First-principles data

1. In₂Y in #191: r2SCAN 400–700 nm absorption cross section per volume of a sphere in water in the small-particle limit 13 μm²/μm³, 700–1350 nm absorption cross section per volume of a sphere in water in the small-particle limit 4.7 μm²/μm³
2. Al₆Pd₃Mg in #11: r2SCAN 400–700 nm absorption cross section per volume of a sphere in water in the small-particle limit 14 μm²/μm³, 700–1350 nm absorption cross section per volume of a sphere in water in the small-particle limit 5.2 μm²/μm³
3. PtPd₄Sc₅ in #123: r2SCAN 400–700 nm absorption cross section per volume of a sphere in water in the small-particle limit 32 μm²/μm³, 700–1350 nm absorption cross section per volume of a sphere in water in the small-particle limit 6.0 μm²/μm³
4. Al₇Ag₂YCa₂ in #166: r2SCAN 400–700 nm absorption cross section per volume of a sphere in water in the small-particle limit 13 μm²/μm³, 700–1350 nm absorption cross section per volume of a sphere in water in the small-particle limit 5.4 μm²/μm³
5. Zn₂Rh₃Nb in #65: r2SCAN 400–700 nm absorption cross section per volume of a sphere in water in the small-particle limit 8.2 μm²/μm³, 700–1350 nm absorption cross section per volume of a sphere in water in the small-particle limit 4.6 μm²/μm³
6. Sc2Zn2In in Cmmm: r2SCAN 400–700 nm absorption cross section per volume of a sphere in water in the small-particle limit 20 μm²/μm³, 700–1350 nm absorption cross section per volume of a sphere in water in the small-particle limit 7.9 μm²/μm³
7. Al₄Ca₃Si₂ in #12: r2SCAN 400–700 nm absorption cross section per volume of a sphere in water in the small-particle limit 12 μm²/μm³, 700–1350 nm absorption cross section per volume of a sphere in water in the small-particle limit 6.3 μm²/μm³
8. SnZnCaSr in #216: r2SCAN 400–700 nm absorption cross section per volume of a sphere in water in the small-particle limit 21 μm²/μm³, 700–1350 nm absorption cross section per volume of a sphere in water in the small-particle limit 5.3 μm²/μm³
9. GaCaTeO₅ in #15: r2SCAN 400–700 nm absorption cross section per volume of a sphere in water in the small-particle limit 0.28 μm²/μm³, 700–1350 nm absorption cross section per volume of a sphere in water in the small-particle limit 11 μm²/μm³
10. CuMg₂Ca₈ in #12: r2SCAN 400–700 nm absorption cross section per volume of a sphere in water in the small-particle limit 59 μm²/μm³, 700–1350 nm absorption cross section per volume of a sphere in water in the small-particle limit 5.6 μm²/μm³
11. Mn₂Y₃N₆ in #139: r2SCAN 400–700 nm absorption cross section per volume of a sphere in water in the small-particle limit 14 μm²/μm³, 700–1350 nm absorption cross section per volume of a sphere in water in the small-particle limit 9.7 μm²/μm³
12. Sc2Pt4GeSi in Amm2: r2SCAN 400–700 nm absorption cross section per volume of a sphere in water in the small-particle limit 10 μm²/μm³, 700–1350 nm absorption cross section per volume of a sphere in water in the small-particle limit 4.8 μm²/μm³
13. IrFe₂Si in #71: r2SCAN 400–700 nm absorption cross section per volume of a sphere in water in the small-particle limit 14 μm²/μm³, 700–1350 nm absorption cross section per volume of a sphere in water in the small-particle limit 5.4 μm²/μm³
14. GaAu₄Cu₃ in #51: r2SCAN 400–700 nm absorption cross section per volume of a sphere in water in the small-particle limit 26 μm²/μm³, 700–1350 nm absorption cross section per volume of a sphere in water in the small-particle limit 1.5 μm²/μm³
15. VCo₂Ge in #225: r2SCAN 400–700 nm absorption cross section per volume of a sphere in water in the small-particle limit 4.8 μm²/μm³, 700–1350 nm absorption cross section per volume of a sphere in water in the small-particle limit 3.1 μm²/μm³
16. RhRuCaGe₂ in #119: r2SCAN 400–700 nm absorption cross section per volume of a sphere in water in the small-particle limit 17 μm²/μm³, 700–1350 nm absorption cross section per volume of a sphere in water in the small-particle limit 6.8 μm²/μm³
17. GaPd₅Mg₂Si₂ in #127: r2SCAN 400–700 nm absorption cross section per volume of a sphere in water in the small-particle limit 24 μm²/μm³, 700–1350 nm absorption cross section per volume of a sphere in water in the small-particle limit 5.2 μm²/μm³
18. AuIr₃Ca₂Ge₄ in #115: r2SCAN 400–700 nm absorption cross section per volume of a sphere in water in the small-particle limit 27 μm²/μm³, 700–1350 nm absorption cross section per volume of a sphere in water in the small-particle limit 4.1 μm²/μm³
19. Rh₇La₂ in #166: r2SCAN 400–700 nm absorption cross section per volume of a sphere in water in the small-particle limit 13 μm²/μm³, 700–1350 nm absorption cross section per volume of a sphere in water in the small-particle limit 3.5 μm²/μm³
20. Bi₃YbSr₂Na₃ in #38: r2SCAN+rVV10 400–700 nm absorption cross section per volume of a sphere in water in the small-particle limit 7.0 μm²/μm³, 700–1350 nm absorption cross section per volume of a sphere in water in the small-particle limit 1.2 μm²/μm³
21. Ni2ZnIn2 in Immm: r2SCAN 400–700 nm absorption cross section per volume of a sphere in water in the small-particle limit 14 μm²/μm³, 700–1350 nm absorption cross section per volume of a sphere in water in the small-particle limit 6.6 μm²/μm³
22. Cu₆La₂Ba in #191: r2SCAN 400–700 nm absorption cross section per volume of a sphere in water in the small-particle limit 25 μm²/μm³, 700–1350 nm absorption cross section per volume of a sphere in water in the small-particle limit 4.9 μm²/μm³
23. SrPt2CuSi2 in P-3m1: r2SCAN 400–700 nm absorption cross section per volume of a sphere in water in the small-particle limit 29 μm²/μm³, 700–1350 nm absorption cross section per volume of a sphere in water in the small-particle limit 2.5 μm²/μm³
24. HfIrAl2 in Cmcm: r2SCAN 400–700 nm absorption cross section per volume of a sphere in water in the small-particle limit 17 μm²/μm³, 700–1350 nm absorption cross section per volume of a sphere in water in the small-particle limit 4.6 μm²/μm³